Calculated properties

* yttrium scandium sulfide YScS₃ (Pnma, no. 62), (121) slab, terminated by S over 2 S, S and S, from the bulk band edges: HSE06 surface electron affinity 3.91 eV